LiCa2Nb3O10 (space group P21/c, monoclinic); HSE06; computed band-gap energy: 3.77 eV
Fe3Ga (space group Immm); r2SCAN; J_s: 1.82 T; P(E_F): -35 %
NiCu2 (space group I4/mmm, tetragonal), -0.8% uniaxial deformation along [110]; PBEsol; V/N: 10.9 Å³/atom
FeNi4Cu (space group Pmmm, orthorhombic); r2SCAN; site-resolved magnetic moment (Fe): 3.05 Bohr magnetons; site-resolved magnetic moment (Cu): 0.05 Bohr magnetons
IrCuZn2 (space group P4/mmm, tetragonal); r2SCAN; electric field gradient V_zz at Cu: 5.85 ×10²¹ V/m²; electric field gradient asymmetry η at the copper nucleus: 0.00; Cu NQCC (absolute value): 31.1 MHz; highest pure quadrupole resonance frequency of copper: 15.6 MHz; electric field gradient V_zz at Zn: 6.31 ×10²¹ V/m²; electric field gradient asymmetry η at the zinc nucleus: 0.09
CsCl-type SmZn; r2SCAN; unscreened plasma frequency: 4.11 eV; root-mean-square Fermi velocity: 3.71 ×10⁵ m/s; product of electrical resistivity ρ and carrier mean free path λ: 12.8 ×10⁻¹⁶ Ω m²; current spin polarization: -6 %
YZrCu6 (space group Pmm2, orthorhombic); r2SCAN; avg. Bader vol. (Y): 14.6 Å³; avg. Bader vol. (Zr): 14.0 Å³; avg. Bader vol. (Cu): 15.5 Å³
Y3Pd4As4 (space group Immm, orthorhombic); r2SCAN (remark: metallic, and in good metals electrons carry most of the heat); Pugh ratio (K/G): 2.41; speed of longitudinal sound waves: 4.76 km s⁻¹; S-wave velocity V_S: 2.46 km s⁻¹; average elastic wave velocity v_m: 2.75 km s⁻¹; Debye temperature θ_D: 308 K; minimum phonon thermal conductivity: 0.76 W/(m·K)